DFT results

| formula | space group | functional | result |
|---|---|---|---|
| KNbV2O8 | C2/m | r²SCAN+rVV10 | shear modulus of elasticity 19 GPa; modulus of elasticity 48 GPa |
| ScPtAs | F-43m | r2SCAN meta-GGA | E_form -1.25 eV atom⁻¹ |
| orthorhombic WGeSi | Fdd2 | SCAN | density of states within about 0.2 eV of the Fermi energy 0.348 states/eV per atom |
| trigonal InTe | P-3m1 | an independent-particle absorption spectrum (r²SCAN+rVV10, shifted to HSE06's gap) | optical birefringence at 589 nm 0.510; n(589 nm) 3.74; calculated optical absorption edge minus bandgap 0.26 eV |